First-principles data

| formula | space group | system | method | remark | surface energy per unit area [J m-2] |
|---|---|---|---|---|---|
| Hf5TiTe4 | Cmmm | (100) surface | r2SCAN+D4 | - | 0.16 |
| bismuth oxysulphide (Bi2O2S) | Pnnm, orthorhombic | (100)-oriented surface, thickness t = 3.8 Å | LDA | doubtful: it includes the strain energy of another functional's geometry | 0.53 |
| MnP-type nickel monogermanide | - | (001)-oriented surface, ISPIN = 1 | r2SCAN | - | 1.46 |
| Ga2Th3 | P4/mbm, tetragonal | (201)-oriented surface | r2SCAN | - | 1.14 |
| γ-lithium metaborate | - | (110)-oriented surface | r2SCAN | - | 0.86 |
| ScNi4Cu3O12 | Im-3, cubic | (310)-oriented surface | r2SCAN | - | 1.26 |
| BaAuGa2 | Cmcm | (001) surface, 14.4 Å film | PBEsol | - | 0.81 |
| ZnSc3O | Pm-3m, cubic | (110)-oriented surface | r2SCAN | - | 1.66 |
| PbLi2GeO4 | I-42m, tetragonal | (101)-oriented surface | r2SCAN+rVV10 | - | 0.72 |
| Pb3(PO4)2 | C2/c | (100) surface, ending in half a plane of Pb over O | r2SCAN | - | 0.28 |
| antifluorite rubidium(I) oxide | - | (110)-oriented surface | r2SCAN | - | 0.28 |
| AgLuI4 | P2/c, monoclinic | (100)-oriented surface | r2SCAN | - | 0.02 |
| Ga3AlO6 | P-1 | (010) surface, ending in 2 O over GaAlO2 | r2SCAN | - | 0.76 |
| IrCsS2 | P63/mmc, hexagonal | (11-20)-oriented surface, thickness t = 3.8 Å | HSE06 | doubtful: it includes the strain energy of another functional's geometry | 0.51 |
| ZnHgS2 | Cm, monoclinic | (010)-oriented surface, terminated by ZnHgS2 over ZnHgS2 | r2SCAN | - | 0.35 |
| LaIn2 | Imma | (011) surface, ending in La over In | r2SCAN | - | 0.78 |
| BaTiH4 | R-3m | (11-20) surface, 3.4 Å film | HSE12s | doubtful: it includes the strain energy of another functional's geometry | 0.17 |
| Zr2S3 | C2/m | (131) surface | PBEsol | - | 0.65 |
| Zn2ZrMg | Fm-3m, cubic | (110)-oriented surface, thickness t = 16.1 Å | PET-MAD-S 1.6 (machine-learned potential) | - | 1.28 |
| Hf3Se2 | I4/mmm | (001) surface | r2SCAN+rVV10 | - | 0.26 |
| Zr6Bi7PrO24 | P1, triclinic | (1-14)-oriented surface | r2SCAN | - | 0.98 |
| Ni2PdCo3 | P-6m2, hexagonal | (11-20)-oriented surface, thickness t = 7.6 Å | r2SCAN | - | 2.10 |
| Ir2TaYSb2 | Pmn21, orthorhombic | (001)-oriented surface | r2SCAN | may be polar | 1.73 |
| Tl5LaTe4 | C2/m, monoclinic | (010)-oriented surface, thickness t = 4.6 Å | PET-MAD-S 1.6 (machine-learned potential) | - | 0.26 |